First-principles data

## rhombohedral Ag₆Al (R3̄, No. 148)
DFT (r2SCAN) results
hull distance: 24 meV atom⁻¹
cohesive energy (E_coh): 2.99 eV/atom
DOS at EF: 0.27 per eV per atom
γ_bare: 4.48 mJ/(mol K²)
mass per unit volume: 9.44 g/cm^3

## monoclinic La₆SnSe₃S₂ (C2/m, No. 12)
r2SCAN+rVV10 results
hull distance: 37 meV atom⁻¹
cohesive energy (E_coh): 5.68 eV/atom
DOS at EF: 0.44 per eV per atom
γ_bare: 12.5 mJ/(mol K²)
mass per unit volume: 6.09 g/cm^3
formation energy per atom including spin-orbit coupling: -2.091 eV/atom

## monoclinic CrTa₂S₆ (C2/m, No. 12)
r2SCAN+rVV10 results
hull distance: 10 meV atom⁻¹
cohesive energy (E_coh): 5.44 eV/atom
DOS at EF: 0.26 per eV per atom
γ_bare: 5.49 mJ/(mol K²)
mass per unit volume: 5.64 g/cm^3
formation energy per atom including spin-orbit coupling: -1.112 eV/atom

## orthorhombic Tm₃Cu₄Si₄ (Immm, No. 71)
DFT (r2SCAN) results
hull distance: 0.0 meV atom⁻¹
DOS at EF: 0.20 per eV per atom
γ_bare: 5.2 mJ/(mol K²)
mass per unit volume: 8.19 g/cm^3

## tetragonal CaPt₂Ga₂ (P4/nmm, No. 129)
DFT (r2SCAN) results
hull distance: 0.0 meV atom⁻¹
cohesive energy (E_coh): 4.78 eV/atom
DOS at EF: 0.43 per eV per atom
γ_bare: 5.05 mJ/(mol K²)
mass per unit volume: 10.2 g/cm^3
formation energy per atom including spin-orbit coupling: -0.933 eV/atom

## tetragonal La₂RuPdN (P4/mmm, No. 123)
DFT (r2SCAN) results
hull distance: 92 meV atom⁻¹
cohesive energy (E_coh): 5.47 eV/atom
DOS at EF: 0.38 per eV per atom
γ_bare: 4.50 mJ/(mol K²)
mass per unit volume: 7.95 g/cm^3

## tetragonal BaAu₄Al₈Si (I4/mmm, No. 139)
DFT (r2SCAN) results
hull distance: 0.0 meV atom⁻¹
cohesive energy (E_coh): 4.03 eV/atom
DOS at EF: 0.24 per eV per atom
γ_bare: 8.0 mJ/(mol K²)
mass per unit volume: 7.18 g/cm^3
formation energy per atom including spin-orbit coupling: -0.556 eV/atom

## monoclinic Y₄BiPTe₂ (P2/m, No. 10)
r2SCAN+rVV10 results
hull distance: 42 meV atom⁻¹
cohesive energy (E_coh): 5.12 eV/atom
DOS at EF: 0.41 per eV per atom
γ_bare: 7.76 mJ/(mol K²)
mass per unit volume: 6.31 g/cm^3
formation energy per atom including spin-orbit coupling: -1.555 eV/atom